{"formula": "yttrium orthosilicate (11-1)/ditellurium pentoxide (100)", "xc": "r²SCAN+rVV10", "interface separation energy [J/m^2]": 1.46, "shortest interfacial contact distance [Å]": 1.93, "interface dipole [eV]": -1.74}
{"formula": "C2/m Ni3Sn4(001) on R-3m Sb(0001)", "xc": "r²SCAN+rVV10", "interface separation energy [J/m^2]": 1.00, "shortest interfacial contact distance [Å]": 2.46, "contact potential V_c [eV]": 0.17}
{"formula": "CuAu(101) on a potassium bromide (001) (rock salt structure) substrate", "xc": "r²SCAN+rVV10", "remark": "this method failed a lab check: a work of adhesion's change between two substrates", "work of interfacial separation per unit area [J/m^2]": 0.480, "metal–substrate work of adhesion W_a (not exceeding 2σ_metal) [J/m^2]": 0.475, "angle of contact [deg]": 131}
{"formula": "zirconium monotelluride (10-10)/Si3Ge(110) [diamond structure (100)]", "xc": "r²SCAN+rVV10", "remark": "this method failed a lab check: work of separation", "interface separation energy [J/m^2]": 0.86}
{"formula": "Fm-3m ErAs(100) on Pm-3n Mo3Si(110)", "xc": "r²SCAN+rVV10", "interface separation energy [J/m^2]": 2.63, "shortest interfacial contact distance [Å]": 2.46, "contact potential V_c [eV]": 0.152}
{"formula": "aluminum(111)/Ni2In3(0001)", "xc": "r²SCAN+rVV10", "interface separation energy [J/m^2]": 1.60, "shortest interfacial contact distance [Å]": 2.56, "contact potential V_c [eV]": -0.160}
{"formula": "niobium diselenide (0001)/Ti2AlN(0001)", "xc": "r²SCAN+rVV10", "interface separation energy [J/m^2]": 2.98, "shortest interfacial contact distance [Å]": 2.43, "contact potential V_c [eV]": 0.878}
{"formula": "tin disulfide (0001)/tetragonal zirconia(101)", "xc": "r²SCAN+rVV10", "interface separation energy [J/m^2]": 0.471, "shortest interfacial contact distance [Å]": 3.03, "interface dipole [eV]": -0.579}